Cu2HgSiS4 (Pmn21), Te substituting for S (site 3 of 3), 1 in 16 by LDA (remark: doubtful: it includes the strain energy of another functional's geometry) => substitution energy 1.31 eV
SrTa2O3(PO4)2 (R-3m), holes by HSE06+SOC => highest power factor over relaxation time (300 K) 29 ×10¹⁰ W/(m K² s), highest power factor over relaxation time (600 K) 33 ×10¹⁰ W/(m K² s), highest power factor over relaxation time (900 K) 36 ×10¹⁰ W/(m K² s)
sulfur replacing silicon at the interface of C54 TiSi2(010) on Si(001), 1.35×10¹⁴ cm⁻² by HSE06 (remark: an idealized interface; the same calculation in r2SCAN failed its lab check) => shift of the electron barrier (doped less clean) -0.08 eV
orthorhombic Ca5Al2P6 (Pbam) by HSE06+SOC => undoped conductivity over relaxation time (a, 600 K) 2.2e-05 ×10¹⁸ per Ω m s, undoped conductivity over relaxation time (a, 900 K) 0.0013 ×10¹⁸ per Ω m s, undoped conductivity over relaxation time (b, 600 K) 6.4e-05 ×10¹⁸ per Ω m s, undoped conductivity over relaxation time (b, 900 K) 0.0042 ×10¹⁸ per Ω m s, undoped conductivity over relaxation time (c, 600 K) 0.00026 ×10¹⁸ per Ω m s, undoped conductivity over relaxation time (c, 900 K) 0.019 ×10¹⁸ per Ω m s
hexagonal Zr3Ti2Ge3 (P63/mcm) by r2SCAN+rVV10 => magnetic moment 0.00 μB/atom
hexagonal Ca2RuSn3 (P63/mmc) by r2SCAN => states at the Fermi level 0.14 per eV per atom
Ni2HfSnO6 (R3), at 600 K by r2SCAN+U => frequency below which heat is carried in 100 nm grains (50%) 79 cm-1, frequency below which heat is carried in 100 nm grains (90%) 205 cm-1
rhombohedral BaNiSe2O8 (R-3) by PBEsol => formation energy -1.22 eV/atom
Dy2FeB6 (Pmma) by r2SCAN (remark: 4f moments left out) => magnetic moment 0.00 μB/atom
orthorhombic Sr3Pt4As4 (Pmmm) by r2SCAN => volume 21.6 Å³/atom
tetragonal HfTi2Ga2 (P4/mbm), (100) surface, 3.6 Å slab by WC (remark: doubtful: it includes the strain energy of another functional's geometry) => surface energy 2.19 J/m2
orthorhombic strontium niobium oxynitride (SrNbO2N) (Ima2) by r2SCAN => mean Bader charge (Sr) 1.60 e, mean Bader charge (Nb) 2.67 e, mean Bader charge (O) -1.35 e, mean Bader charge (N) -1.57 e
monoclinic TiV6Fe2 (C2/m) by r2SCAN => plasma frequency 3.60 eV, rms Fermi velocity 2.90 ×10⁵ m/s, resistivity times mean free path 12.0 ×10⁻¹⁶ Ω m², lowest plasma frequency 2.87 eV, highest plasma frequency 4.40 eV, resistivity times mean free path along best axis 8.15 ×10⁻¹⁶ Ω m²
orthorhombic SrCu2GeSe4 (Ama2), negative charge carriers (e⁻) by r2SCAN+SOC (remark: The undoped crystal's own electrons and holes change the coefficient by 10 μV/K or more up to 10¹⁸ per cm³ at 900 K, and the second set's often at heavier doping and lower temperature too. Those values hang on the gap, and on giving electrons and holes the same relaxation time. r2SCAN usually makes a gap too narrow. HSE06 gives these bands a gap of 1.70 eV) => Seebeck coefficient at 300 K (doping 1e+18 per cm³) -491 μV/K, Seebeck coefficient at 300 K (doping 1e+19 per cm³) -297 μV/K, Seebeck coefficient at 300 K (doping 1e+20 per cm³) -129 μV/K, Seebeck coefficient at 300 K (doping 1e+21 per cm³) -32 μV/K
tetragonal La2CoPdC (P4/mmm) by AM05 => density of states within about 0.4 eV of the Fermi level 0.571 states/eV per atom
monoclinic Ni2Ge3O8 (C2/m) by r2SCAN+U => electrons per atom (filled shells, Ni 3d) 8.2, band centre from the valence band top (filled shells, Ni 3d) -2.67 eV, electrons per atom (filled shells, Ge 4s) 0.6, band centre from the valence band top (filled shells, Ge 4s) -8.05 eV, electrons per atom (filled shells, Ge 4p) 0.9, band centre from the valence band top (filled shells, Ge 4p) -5.02 eV
tetragonal ScMgGe2 (P4/mmm) by r2SCAN => colour CIELAB (L*) 83, colour CIELAB (a*) 1, colour CIELAB (b*) 4, colour CIELAB (C*) 4
monoclinic Cr2Rh6Ir (C2/m) by r2SCAN => field gradient Vzz (Cr) -0.75 ×10²¹ V/m², field gradient's asymmetry (Cr) 0.75, quadrupole coupling size (Cr) 2.72 MHz, highest NQR line (Cr) 1.48 MHz
orthorhombic In3VO7 (Cmcm) by r2SCAN shifted to the HSE06 gap => onset of direct absorption at 1 per μm 3.03 eV, computed onset above band gap 0.37 eV, onset of direct absorption at 10 per μm 3.27 eV, direct absorption at 589 nm 0.00 per μm, efficiency of an ideal solar cell 0.5 μm thick by direct absorption 4.0 %
amorphous Al57Si23Y20 oxide by r2SCAN with HSE06's shift (remark: a learned potential made the glass) => computed Tauc gap 5.953 eV, refractive index at 633 nm 1.692
trigonal ZrTaSeTe3 (P3m1), under biaxial strain of +1% in the (0001) plane, other dimensions fixed by rVV10 (remark: without LO-TO splitting) => highest zone-center phonon 233 cm-1
trigonal BaAl2Ti2O8 (P-3) by HSE06 => computed widest gap near the Fermi level 6.567 eV, computed gap between filled and empty levels 6.567 eV
monoclinic Mn3Cr(PO4)4 (Pm) by r2SCAN+U => electron mass (along b) 0.99 m_e, electron mass (at 5° from the normal to the ab plane) 7.1 m_e, electron mass (at 5° from a) 34 m_e
melt-quenched amorphous In2O3–ZnO–WO3 (52.7 mol% In2O3, 32.1 mol% ZnO, 15.3 mol% WO3) by r2SCAN (remark: a learned potential made the glass) => static dielectric constant 17.133
Y1.5In4.5WO12 (R-3), disordered solid solution by r2SCAN => volume 12.7 Å³/atom
La2NiAg3 (Pmm2) by r2SCAN => width of hyperbolic range 0.00 eV, mean interband ε2 from 800 to 2500 nm 38
InBF4 (Pnma), (210) surface by the study of adsorption in HSE06+D4 (starting from r2SCAN+rVV10's structures) => adsorption energy of CO by HSE06+D4 -0.17 eV
orthorhombic TlIn4Br5 (Immm) by r2SCAN+rVV10 => electrons per atom (filled shells, Br 4p) 5.3, band centre from the valence band top (filled shells, Br 4p) -3.20 eV
tetragonal Na2MgSnSe4 (I-4), under an applied pressure of 0.5 GPa by MACE-MPA-0 (machine-learned potential) => volume 29.7 Å³/atom
cubic FePd7Be8 (Pm-3m) by HSE06 => bulk modulus in HSE06 188 GPa, shear modulus in HSE06 102 GPa, Young's modulus in HSE06 259 GPa
Sc8Ni2Pt (C2/m) by r2SCAN => density 5.10 g/cm³
cubic Mo6ZnSi (Pm-3) by r2SCAN => unscreened plasma energy of free electrons 4.51 eV, lowest plasmon 21.71 eV, sunlight absorbed by an opaque piece 37 %, daylight through a 10 nm film 13 %, mean interband ε2 from 800 to 2500 nm 55